DFT results

With r²SCAN, we obtain for CaAu6Si2 (P4/mmm) a cell volume V of 165.2 Å³, a number of atoms in the cell of 9 and a volume per atom of 18.36 Å³. Calculations on HgIn2S4 (Fd-3m) with PBEsol yield a conventional cell volume of 1286 Å³, a number of formula units Z of 8 and a volume per atom of 22.96 Å³. With LAK, we obtain for calcite-type VBO3 (R-3c) a unit cell volume (hexagonal axes, Z = 6) of 275.1 Å³. With PBEsol, we obtain for Lu2NS (P6_3/mmc) a unit-cell volume (Z = 2) of 126.5 Å³ and a volume per atom of 15.81 Å³. With PBEsol, we obtain for Sr2CuAu3Sn4 (P1) a unit cell volume (10 atoms) of 240.3 Å³. Calculations on Nb2SiS (P-6m2) with PBEsol yield a volume of the conventional unit cell (4 atoms) of 62.84 Å³. Calculations on Cs4Au2SbAs (Amm2) with r²SCAN yield a cell volume V (16 atoms) of 635.8 Å³. With PBE, we obtain for MgLi3 (P6_3/mmc) a unit cell volume (8 atoms) of 161.8 Å³. With TPSS, we obtain for LaPd2 (Fd-3m) a unit cell volume of 476.4 Å³, a number of formula units Z of 8 and a volume per atom of 19.85 Å³. With PET-MAD-S 1.6 (machine-learned potential), we obtain for MoRu3 (P63/mmc) a conventional cell volume of 111.9 Å³, a number of atoms in the cell of 8 and a volume per atom of 13.99 Å³. Calculations on CdSnO3 (C2/m) with PBEsol yield a cell volume V of 272.3 Å³ and a number of formula units Z of 4. Calculations on In7Pb2 (P-31m) with LDA yield a volume of the unit cell (9 atoms) of 231.9 Å³. With vdW-DF3-opt1, we obtain for Pt5SnSb (P4/mmm) a volume of the unit cell (7 atoms) of 123.1 Å³. Calculations on 21R-SiC with EDIP (force field) yield a unit cell volume (hexagonal axes, 42 atoms) of 435.8 Å³ and a volume per atom of 10.38 Å³. Calculations on Co2NiGe2 (R3m) with r²SCAN yield a unit cell volume (hexagonal axes) of 176.4 Å³, a number of formula units Z of 3 and a volume per atom of 11.76 Å³. With r²SCAN, we obtain for SrSnO2 (Pmmn) a conventional cell volume (8 atoms) of 169.3 Å³. Calculations on chalcopyrite AgAlTe2 with r2SCAN+rVV10 yield a volume of the unit cell (16 atoms) of 483.8 Å³. With MACE-MPA-0 (machine-learned potential), we obtain for SnSi3 (P3m1) a cell volume of 95.82 Å³, a number of formula units Z of 1 and a volume per atom of 23.96 Å³. Calculations on W2SSe3 (P3m1) with PBE+D3(BJ) yield a unit cell volume of 116.7 Å³ and a number of formula units Z of 1. Calculations on Cu2GaS3 (Cc) with r²SCAN yield a unit cell volume of 436.6 Å³ and a number of formula units Z of 4. Calculations on Nb2Ta5 (I4/mmm) with r²SCAN yield a unit-cell volume of 252.8 Å³ and a number of atoms in the cell of 14. Calculations on Ti2MnFeRuCu (P4/nmm) with r²SCAN yield a volume of the unit cell (Z = 8) of 649.9 Å³ and a volume per atom of 13.54 Å³. Calculations on Mo6IrPt (Pm-3) with PET-OMAD-S (machine-learned potential) yield a volume of the unit cell (Z = 1) of 121.1 Å³ and a volume per atom of 15.14 Å³. With r2SCAN+U, we obtain for CoF3 (Pbam) a unit-cell volume of 106.4 Å³ and a number of formula units Z of 2.